First-principles data

CsNd2Ag3Te5 (Cmcm)
functional: r²SCAN+rVV10
remark: 4f levels left out
calculated band gap: 1.18 eV

Sn4As3 (R-3m)
functional: r²SCAN+rVV10
calculated band gap: 0.00 eV
measured: band gap 0 eV (laitakarite type, a metal, no gap)